Calculated properties

When 34BaO-8ZrO2-58TeO2 glass (mol%) is calculated with r2SCAN+rVV10 (remark: a learned potential made the glass), the S_vib(300 K) is 3.30 k_B per atom and the vibrational zero-point energy is 56.0 meV/atom.
We ran r2SCAN+rVV10 on Sb34As22Se44 glass (remark: a learned potential made the glass) and found that its S_vib(300 K) is 5.29 k_B per atom and its vibrational zero-point energy is 22.9 meV/atom.
We ran r²SCAN on amorphous Fe75.8B22Nb2Ag0.2 (remark: a learned potential made the glass) and found that its S_vib(300 K) is 2.92 k_B per atom and its vibrational zero-point energy is 50.5 meV/atom.
When Si37Ge10Te53 glass is calculated with r2SCAN+rVV10 (remark: a learned potential made the glass), the S_vib(300 K) is 4.61 k_B per atom and the vibrational zero-point energy is 33.6 meV/atom.
When Sb33As17Se50 glass is calculated with r2SCAN+rVV10 (remark: a learned potential made the glass), the S_vib(300 K) is 5.32 k_B per atom and the vibrational zero-point energy is 22.8 meV/atom.
We ran r2SCAN+rVV10 on 80SnO2-12SiO2-8ZnO glass (mol%) (remark: a learned potential made the glass) and found that its S_vib(300 K) is 2.30 k_B per atom and its vibrational zero-point energy is 72.5 meV/atom.
We ran r²SCAN on glassy Cu59B21Pd13Zr7 (remark: a learned potential made the glass) and found that its S_vib(300 K) is 3.66 k_B per atom and its vibrational zero-point energy is 41.2 meV/atom.
When amorphous Hf36Al33Si31 oxide is calculated with r2SCAN+rVV10 (remark: a learned potential made the glass), the S_vib(300 K) is 1.97 k_B per atom and the vibrational zero-point energy is 86.2 meV/atom.
We ran r2SCAN+rVV10 on 83TiO2-17PbO glass (mol%) (remark: a learned potential made the glass) and found that its S_vib(300 K) is 2.37 k_B per atom and its vibrational zero-point energy is 69.9 meV/atom.
When amorphous Ge34Te42Se24 is calculated with r2SCAN+rVV10 (remark: a learned potential made the glass), the S_vib(300 K) is 5.30 k_B per atom and the vibrational zero-point energy is 23.4 meV/atom.
When 74SnO2·26SiO2 glass is calculated with r2SCAN+rVV10 (remark: a learned potential made the glass), the S_vib(300 K) is 2.21 k_B per atom and the vibrational zero-point energy is 77.9 meV/atom.
We ran r2SCAN+rVV10 on B68N5H27 glass (mass density 1.881 g cm⁻³) (remark: a learned potential made the glass; the alloy has partly unmixed) and found that its S_vib(300 K) is 0.740 k_B per atom and its vibrational zero-point energy is 167 meV/atom.
When 46HfO2-29ZrO2-25BaO glass (mol%) is calculated with r2SCAN+rVV10 (remark: a learned potential made the glass), the S_vib(300 K) is 2.72 k_B per atom and the vibrational zero-point energy is 62.0 meV/atom.
We ran r2SCAN+rVV10 on 30.7Al2O3-45.8SiO2-14.4TiO2-9.2BaO glass (mol%) (remark: a learned potential made the glass) and found that its S_vib(300 K) is 1.84 k_B per atom and its vibrational zero-point energy is 91.9 meV/atom.
When Hf0.65Al0.35O0.73N0.73 glass is calculated with r2SCAN+rVV10 (remark: a learned potential made the glass), the S_vib(300 K) is 2.20 k_B per atom and the vibrational zero-point energy is 75.3 meV/atom.
When glassy Fe60B32Y8 is calculated with r²SCAN (remark: a learned potential made the glass), the S_vib(300 K) is 2.80 k_B per atom and the vibrational zero-point energy is 55.0 meV/atom.